{"formula": "rhombohedral O3SiSn", "sg": "R3m, #160", "xc": "DFT-PBE", "volume of the unit cell (hexagonal axes) [Å³]": 156.8, "number of formula units Z": 3}
{"formula": "orthorhombic NbO4Sb", "sg": "Pna21, #33", "xc": "r2SCAN+D4", "unit cell volume [Å³]": 322.6, "number of formula units Z": 4}
{"formula": "Ge2O(BO3)2", "sg": "Cm", "xc": "DFT-r2SCAN", "unit cell volume (22 atoms) [Å³]": 351.3}
{"formula": "triclinic Ba4Hf3S12Zr", "sg": "P-1, #2", "xc": "DFT-PBEsol", "cell volume (20 atoms) [Å³]": 478.4}
{"formula": "orthorhombic GeSiTi2Zr2", "sg": "Imma, #74", "xc": "HISS", "unit cell volume [Å³]": 423.8, "number of atoms in the cell": 24}
{"formula": "CoInTiSe3", "sg": "P21/m", "xc": "DFT-r2SCAN", "unit cell volume (12 atoms) [Å³]": 274.9}
{"formula": "trigonal Bi2Pb3", "sg": "P-3m1, #164", "xc": "PET-OMat-S (machine-learned potential)", "remark": "doubtful: it relaxed to a cell whose proportions differ from the given one's by over 8%", "volume of the unit cell (5 atoms) [Å³]": 180.3}
{"formula": "tetragonal AgCo3Ru2", "sg": "P4/mmm, #123", "xc": "r2SCAN-L", "remark": "doubtful", "cell volume V (6 atoms) [Å³]": 77.80}
{"formula": "orthorhombic AsIrNb", "sg": "Pnma, #62", "xc": "DFT-PBE", "unit cell volume [Å³]": 190.3, "number of atoms in the cell": 12}
{"formula": "tetragonal AsIn3Sb2", "sg": "I4/mmm, #139", "xc": "PET-OMat-S (machine-learned potential)", "volume of the unit cell [Å³]": 328.1, "number of formula units Z": 2}
{"formula": "orthorhombic GaMo3S6", "sg": "Imm2, #44", "xc": "DFT-r2SCAN", "unit-cell volume (80 atoms) [Å³]": 1444}
{"formula": "Y2Pd6Sb3", "sg": "P-62m", "xc": "DFT-PBEsol", "cell volume V [Å³]": 219.4, "number of atoms in the cell": 11}
{"formula": "tetragonal InLuO8V2", "sg": "I-4m2, #119", "xc": "r2SCAN+D3(BJ)-ATM", "cell volume (24 atoms) [Å³]": 298.0}
{"formula": "ReNiB", "sg": "Pnma", "xc": "DFT-r2SCAN", "unit cell volume [Å³]": 119.4, "number of formula units Z": 4}
{"formula": "cubic Ca2MgSn", "sg": "Fm-3m, #225", "xc": "DFT-r2SCAN", "cell volume [Å³]": 454.4, "number of atoms in the cell": 16, "volume per atom [Å³]": 28.40}
{"formula": "Ir3Rh3TiAl", "sg": "Fmmm", "xc": "PET-OMAD-S (machine-learned potential)", "unit cell volume [Å³]": 881.5, "number of atoms in the cell": 64}